| crystal | space group | functional | result |
|---|---|---|---|
| Co₄Ge₂La₃Si₂ | I4/mmm | r2SCAN meta-GGA | cell volume 412.5 Å³; number of atoms in the cell 22 |
| AsBaHMg | P4/nmm | HSE06 hybrid DFT | cell volume V 184.4 Å³; number of atoms in the cell 8; volume per atom 23.04 Å³ |
| wurtzite AlN | - | DFT (PBEsol) | unit cell volume (4 atoms) 41.82 Å³ |
| Au₄Ca₂MgSr | R3̄m | PET-OMAD-S (machine-learned potential) | volume of the conventional unit cell (hexagonal axes) 540.9 Å³; number of formula units Z 3; volume per atom 22.54 Å³ |
| half-Heusler BiLuPt | - | vdW-DF3-opt2 | unit-cell volume 291.1 Å³; number of atoms in the cell 12 |
| AlNbC2 | P63mc | MACE-MPA-0+D3(BJ) (machine-learned potential) | unit-cell volume 104.8 Å³; number of atoms in the cell 8; volume per atom 13.10 Å³ |
| Al₁₆Fe₇Zr₆ | Fm3̄m | r2SCAN meta-GGA | volume of the conventional unit cell 1795 Å³; number of atoms in the cell 116 |
| AlBP₂ | R3m | r2SCANh | cell volume (hexagonal axes) 190.8 Å³; number of atoms in the cell 12 |
| YTaC2 | R-3m | PET-OMat-S (machine-learned potential) | conventional cell volume (hexagonal axes, Z = 3) 158.1 Å³ |
| W | Im3̄m | DFT (PBEsol) | unit-cell volume (2 atoms) 31.35 Å³ |
| AlCu₂InPd₂Ti₂ | P4̄m2 | DFT (PBEsol) | volume of the unit cell (8 atoms) 117.8 Å³ |
| LaNiP | I4₁md | r2SCAN meta-GGA | volume of the unit cell (Z = 4) 228.9 Å³ |
| C₅Nb₂Sc₄ | P3̄m1 | r2SCAN meta-GGA | unit-cell volume 145.8 Å³; number of formula units Z 1 |
| V4Ni2Rh3 | C2/m | r2SCAN meta-GGA | unit cell volume (Z = 2) 230.6 Å³; volume per atom 12.81 Å³ |
| Ta2SiGe | Amm2 | DFT (PBEsol) | cell volume 125.2 Å³; number of atoms in the cell 8; volume per atom 15.65 Å³ |
| CoF₂ | Pbcn | r2SCAN+U | conventional cell volume 138.6 Å³; number of atoms in the cell 12 |
| FeRuCo2Ni2 | Pm | PET-OMat-S (machine-learned potential) | unit cell volume (6 atoms) 69.03 Å³; volume per atom 11.51 Å³ |
| AuNi₂Sn | Pm3̄m | r2SCAN meta-GGA | volume of the conventional unit cell 231.9 Å³; number of formula units Z 4 |
| Ba₂H₂SeTe₃Y₂ | Fmmm | SG4 | unit cell volume 1153 Å³; number of formula units Z 4 |
| CoGe₂Sc₂ | C2/m | r2SCAN meta-GGA | unit cell volume (20 atoms) 339.8 Å³; volume per atom 16.99 Å³ |
| CoGa₂ | I4/mmm | DFT (PBEsol) | unit-cell volume 174.5 Å³; number of formula units Z 4; volume per atom 14.54 Å³ |
| Cd2HfSnO6 | Cm | SevenNet-0 (machine-learned potential) | unit cell volume (20 atoms) 282.2 Å³; volume per atom 14.11 Å³ |
| CaZn15Nb8N24 | P1 | r2SCANh | unit cell volume (48 atoms) 611.5 Å³ |
| Cs5YV2O8Te | P63/mmc | r2SCAN meta-GGA | unit cell volume 995.5 Å³; number of formula units Z 2 |
| Fe₂MnNi | I4/mmm | MACE-MPA-0 (machine-learned potential) | unit cell volume 91.19 Å³; number of formula units Z 2; volume per atom 11.40 Å³ |
| Mg₅O₆Zn | Amm2 | r2SCAN meta-GGA | cell volume V 264.3 Å³; number of atoms in the cell 24 |
| Cs₂CuF₆ | I4/mmm | r2SCAN meta-GGA | unit cell volume 355.7 Å³; number of formula units Z 2 |
| 2H-SnS2 | P-3m1 | PBE+D3(BJ) | unit-cell volume (Z = 1) 67.42 Å³ |
| AsO₃Pb | Fm3̄m | DFT (PBEsol) | unit cell volume 495.0 Å³; number of atoms in the cell 40; volume per atom 12.37 Å³ |
| Be₂KPb₂Rb₃ | Pm | r2SCAN meta-GGA | cell volume 295.5 Å³; number of formula units Z 1 |
| L10 CuNi | - | EAM (force field) | volume of the unit cell 22.68 Å³; number of atoms in the cell 2 |
| Zr5In4Al | P4/mmm | r2SCAN+rVV10 | cell volume V 211.8 Å³; number of formula units Z 1 |